Formula  Space group  Functional  Result
Al₄Au₃Cu₇  C2/m  r2SCAN  volume of the conventional unit cell 387.0 Å³; number of formula units Z 2
Sr2NiCuSb2  P-6m2  r²SCAN+rVV10  volume of the conventional unit cell 152.1 Å³; number of atoms in the cell 6
Ga₅Pt₂Ca  Immm  r2SCAN  conventional cell volume (Z = 2) 290.7 Å³
Al3PAs2  I-4m2  PBE  volume of the unit cell (12 atoms) 271.9 Å³
FeSrSi₂O₆  I4/m  r²SCAN+U  cell volume 546.8 Å³; number of formula units Z 4
ScAg₃Y₂S₆  C2/m  r2SCAN  cell volume (24 atoms) 529.9 Å³
GeSiP2N6  C2/c  r2SCAN  unit cell volume 352.0 Å³; number of formula units Z 4
TaKCl₆  R3̄  r²SCAN+rVV10  volume of the unit cell (hexagonal axes) 627.4 Å³; number of formula units Z 3
Ag₄Ni₃  I4/mmm  PBEsol  volume of the conventional unit cell (14 atoms) 194.9 Å³
Cu₃O₄  P1̄  r²SCAN+rVV10  volume of the conventional unit cell (7 atoms) 75.95 Å³
CrWS₆  P4/mmm  PBEsol  unit cell volume 188.6 Å³; number of formula units Z 1
GaScO₃  R3c  revPBE  cell volume V (hexagonal axes, Z = 6) 337.4 Å³
CuSiSO₂  Pmc2₁  r²SCAN+D3(BJ)  unit-cell volume 140.8 Å³; number of atoms in the cell 10
CdKCl₃  R3̄  r²SCAN+rVV10  unit cell volume (hexagonal axes, Z = 6) 847.5 Å³; volume per atom 28.25 Å³
Ti₂ZrHfSi₄  Pmmm  PBEsol  volume of the unit cell (8 atoms) 125.9 Å³
InTiPd₂  Fm3̄m  r2SCAN  cell volume 262.2 Å³; number of atoms in the cell 16
TaHfC₂  P4/mmm  PBEsol  volume of the unit cell 46.24 Å³; number of formula units Z 1
Ir₃Th₂Ba  Cmcm  PBE  conventional cell volume (Z = 4) 610.6 Å³; volume per atom 25.44 Å³
Cu₂CaSb₂  P4/nmm  r2SCAN  unit cell volume (10 atoms) 215.2 Å³
AlMo₂Ge₃  P1  r2SCAN  volume of the conventional unit cell 269.3 Å³; number of atoms in the cell 18; volume per atom 14.96 Å³
Ta₂TiZnO₈  P2  r2SCAN  volume of the unit cell 132.4 Å³; number of atoms in the cell 12; volume per atom 11.03 Å³
Mn4Te3Se  R-3m  PBEsol  unit cell volume (hexagonal axes) 520.3 Å³; number of atoms in the cell 24
CuRh₃  R3̄m  r2SCAN  cell volume (hexagonal axes, 12 atoms) 159.4 Å³
Bi₂CaO₆  P3̄1m  r2SCAN  cell volume V (Z = 1) 132.6 Å³